Simulation summary

Crystal & Symmetry & Case & Functional & Remark & Surface electron affinity (EA) [eV] & experimental value \\
\hline
ordered AlSb$_{0.25}$As$_{0.75}$(210) & No. 215 & top layer a half-occupied layer of SbAs, then Al, from the bulk band edges & HSE06 & - & 4.48 & - \\
Ca5(AsO4)3F & P-1 & (100) surface, ending in half a plane of Ca over 2 O, O and Ca3As3O4F, from the bulk band edges & HSE06 & - & 1.07 & - \\
As$_2$TeSe$_2$(001) & No. 12 & top layer As, then Se and Te, from the bulk band edges & HSE06 & - & 4.06 & - \\
CaZnSi(11$\bar{2}$0) & No. 194 & d$_{slab}$ = 8.4 Å & PBEsol & - & 3.44 & - \\
Mg2HgSe3 & Cc & (010) surface, ending in MgHgSe2 over Mg2Se2, from the bulk band edges & r2SCAN+rVV10 & - & 4.63 & - \\
orthorhombic BaZn$_2$As$_2$(001) & - & top layer As, then Zn, from the bulk band edges & HSE06 & - & 3.76 & - \\
LiNbO3-type MgTiO$_3$(11$\bar{2}$0) & No. 161 & top layer O, then O and O, from the bulk band edges & HSE06 & - & 3.28 & - \\
BaTi2O5 & C2/m & (100) surface, ending in O over TiO, from the bulk band edges & HSE06 & - & 3.40 & - \\
Bi$_2$InS$_4$Cl(001) & No. 12 & top layer a half-occupied layer of Cl, then S, from the bulk band edges & r2SCAN+rVV10 & - & 5.20 & - \\
alpha-Cu(IO$_3$)$_2$(10$\bar{1}$) & - & top layer O (out of IO), then O, I (out of IO) and IO, from the bulk band edges & r2SCAN & - & 5.30 & - \\
SrMgGe(100) & No. 62 & top layer Sr, then Mg, from the bulk band edges & HSE06 & - & 1.53 & - \\
MoN$_2$(10$\bar{1}$0) & No. 187 & top layer 2 N, then Mo, from the bulk band edges & HSE06 & - & 4.00 & - \\
ordered Cd$_{0.25}$Zn$_{0.75}$Se(001) & No. 115 & top layer a half-occupied layer of Zn, then Se, Zn, Se and Zn, from the bulk band edges & r2SCAN+rVV10 & - & 4.16 & - \\
BaGe(AsO$_4$)$_2$(001) & No. 12 & top layer a half-occupied layer of Ba, then O, from the bulk band edges & HSE06 & - & 0.25 & - \\
KCuAlF$_6$(001) & No. 62 & top layer 2 F, then F, from the bulk band edges & HSE06 & - & 4.73 & - \\
Ag3PdF7 & Cm & (110) surface, ending in F over Ag, from the bulk band edges & HSE06 & - & 6.70 & - \\
Sr3ZnTa2O9 & P-3m1 & (0001) surface, ending in half a plane of Zn over Sr, from the bulk band edges & HSE06 & - & 0.61 & - \\
CuIn$_3$P$_2$Te$_2$(114) & No. 115 & top layer CuIn$_3$P$_2$Te$_2$, then CuIn$_3$P$_2$Te$_2$, from the bulk band edges & r2SCAN+rVV10 & - & 4.46 & - \\
VAlO3 & P21/m & (100) surface, 4.9 Å film & r2SCAN+D3(BJ) & not the ground state & 3.99 & - \\
MgZn$_2$N$_2$(10$\bar{1}$1) & No. 164 & top layer Zn, then N, from the bulk band edges & r2SCAN & - & 3.15 & - \\
NaLiZnTe$_2$(11$\bar{2}$0) & No. 156 & d$_{slab}$ = 6.6 Å & optB88-vdW & - & 3.48 & - \\
ZnBe$_2$Se$_3$(33$\bar{1}$) & No. 9 & top layer Se, then ZnBe$_2$Se$_2$, from the bulk band edges & r2SCAN & - & 2.98 & - \\
PdTeO$_3$ & No. 11 & two-dimensional structure, 2L & r2SCAN+rVV10 & - & 3.55 & - \\
ordered InP$_{0.25}$As$_{0.75}$(010) & No. 31 & d$_{slab}$ = 17.1 Å & r2SCAN & - & 4.25 & - \\
HgAs2 & P-3m1 & (0001) surface, ending in half a plane of Hg over As, from the bulk band edges & r2SCAN+rVV10 & - & 4.48 & - \\
SrZn$_2$F$_6$(10$\bar{1}$1) & No. 162 & top layer F, then F and Zn, from the bulk band edges & r2SCAN & - & 2.77 & - \\
InSiS$_3$ & No. 12 & two-dimensional structure, thickness 1 layer & rev-vdW-DF2 & - & 4.71 & - \\
LiYSiO$_4$(12$\bar{1}$) & No. 14 & top layer Li, then O, O, 2 O, 2 O, O, O and LiY$_2$Si$_2$, from the bulk band edges & HSE06 & - & 0.65 & - \\
InIrSe$_3$(2$\bar{1}$$\bar{1}$6) & No. 148 & top layer Se, then Se and In$_2$Ir$_2$Se$_2$, from the bulk band edges & r2SCAN+rVV10 & - & 5.03 & - \\
B-type AlP$_3$O$_9$(100) & - & top layer 2 O, then Al, from the bulk band edges & r2SCAN & - & 1.52 & - \\
h-BN(0001) & No. 194 & top layer BN, then BN, from the bulk band edges & r2SCAN+rVV10 & - & 1.35 & BN (cubic, F-43m): surface electron affinity -0.3 eV \\
ordered K$_{0.5}$Na$_{0.5}$RuO$_3$(001) & No. 15 & d$_{slab}$ = 3.4 Å & HSE06 & not the ground state; doubtful: a missing or small moment may come from starting with too little spin, or none & 3.80 & - \\